First-principles data

## CsRb2TlCl4 in P2/m
r2SCAN+rVV10 results
vibrational contribution to the entropy at 50 K: 95.2 J/(mol K)
vibrational contribution to the entropy at 100 K: 199.2 J/(mol K)
vibrational contribution to the entropy at 200 K: 326.4 J/(mol K)
vibrational contribution to the entropy at 298 K: 404.0 J/(mol K)
vibrational contribution to the entropy at 600 K: 542.4 J/(mol K)
vibrational contribution to the entropy at 1000 K: 644.0 J/(mol K)